With r2SCAN+U, we obtain for TiRbF4 (space group #127) a unit cell volume of 193.1 Å³ and a number of formula units Z of 2. Calculations on Cu6AsSe (space group P4mm) with r2SCAN+D4 yield a unit cell volume (8 atoms) of 117.5 Å³. With PET-MAD-S 1.6+D3(BJ) (machine-learned potential), we obtain for Al3GaIn4As8 (space group #119) a unit cell volume of 804.2 Å³ and a number of formula units Z of 2. Calculations on Mg5CdS4Te2 (space group #156) with r²SCAN yield a unit cell volume (12 atoms) of 318.1 Å³.